Re4S3Te5 [#156]
functional: rev-vdW-DF2
volume of the unit cell: 263.8 Å³
number of formula units Z: 1

Ti3Ge [#63]
functional: HSE06
volume of the unit cell (16 atoms): 253.7 Å³

K3HTe [#221]
functional: vdW-DF3-opt2
volume of the unit cell: 146.9 Å³
number of atoms in the cell: 5

Sr4Pd3AuZn4 [#6]
functional: HSE06
volume of the unit cell: 278.8 Å³
number of atoms in the cell: 12
volume per atom: 23.23 Å³

W2TiC2Si [#38]
functional: r²SCAN
volume of the unit cell: 147.4 Å³
number of atoms in the cell: 12
volume per atom: 12.28 Å³

In3P2Sb [#156]
functional: SevenNet-0 (machine-learned potential)
volume of the unit cell (6 atoms): 177.6 Å³

rock-salt tantalum carbide
functional: PBEsol
volume of the unit cell: 87.52 Å³
number of atoms in the cell: 8

Li4RhHfO6 [#5]
functional: r²SCAN
volume of the unit cell: 226.3 Å³
number of formula units Z: 2

InSbS3 [C2/m]
functional: HSE06+D3(BJ)
volume of the unit cell: 462.1 Å³
number of formula units Z: 4
volume per atom: 23.11 Å³

Ni4Rh4Zn [#139]
functional: r²SCAN
volume of the unit cell: 225.4 Å³
number of formula units Z: 2
volume per atom: 12.52 Å³

Cu4Si2TeSe5 [P1]
functional: PET-OMAD-S (machine-learned potential)
volume of the unit cell: 252.8 Å³
number of formula units Z: 1
volume per atom: 21.07 Å³

ordered In0.5Al0.5As0.5Sb0.5 [#156]
functional: PET-MAD-S 1.6 (machine-learned potential)
volume of the unit cell: 115.7 Å³
number of atoms in the cell: 4

Ni5Ge [C2/m]
functional: r²SCAN
volume of the unit cell: 130.5 Å³
number of formula units Z: 2

BeHgSnSe4 [I-4]
functional: PBEsol
volume of the unit cell (14 atoms): 354.9 Å³

Pt4Cu5Zn [#83]
functional: r²SCAN
volume of the unit cell (10 atoms): 132.4 Å³

Ti5WIn2 [#139]
functional: r²SCAN
volume of the unit cell: 284.3 Å³
number of atoms in the cell: 16
volume per atom: 17.77 Å³

TiWTe8 [#89]
functional: PET-MAD-S 1.6 (machine-learned potential)
volume of the unit cell (10 atoms): 299.1 Å³
volume per atom: 29.91 Å³

scandium oxide [#167]
functional: r²SCAN
volume of the unit cell (hexagonal axes, Z = 6): 350.4 Å³
volume per atom: 11.68 Å³

Hf2ZrAlC4 [Pmmm]
functional: r²SCAN
volume of the unit cell (Z = 1): 97.00 Å³
volume per atom: 12.13 Å³

MgZnF4 [P-421m]
functional: PBE
volume of the unit cell: 141.1 Å³
number of formula units Z: 2

Sb4O4SeS [Pm]
functional: MACE-MPA-0+D3(BJ) (machine-learned potential)
volume of the unit cell (10 atoms): 205.3 Å³

InCr2O4 [#227]
functional: r²SCAN
volume of the unit cell (Z = 8): 654.6 Å³

MgMn2Rh2O8 [Imm2]
functional: r²SCAN+U
volume of the unit cell (Z = 2): 292.5 Å³

TiGa3 [#221]
functional: r²SCAN
volume of the unit cell: 61.66 Å³
number of formula units Z: 1

Ag2FeI4 [#121]
functional: r²SCAN+rVV10
volume of the unit cell (14 atoms): 495.5 Å³
volume per atom: 35.39 Å³

rutile MnF2 [P42/mnm]
functional: r²SCAN
volume of the unit cell: 77.88 Å³
number of atoms in the cell: 6

Ru2Al3 [#139]
functional: r²SCAN
volume of the unit cell: 135.1 Å³
number of formula units Z: 2

SrFe2B6 [#71]
functional: r²SCAN
volume of the unit cell (18 atoms): 167.6 Å³
volume per atom: 9.310 Å³

D024 TiPd3 [#194]
functional: r²SCAN
volume of the unit cell (Z = 4): 236.3 Å³

HfNiSb [#62]
functional: r²SCAN
volume of the unit cell: 208.8 Å³
number of atoms in the cell: 12

BC2As [I-42d]
functional: r²SCAN
volume of the unit cell: 144.6 Å³
number of formula units Z: 4

FeNiO2F2 [Pc]
functional: PBE+U
volume of the unit cell (12 atoms): 132.7 Å³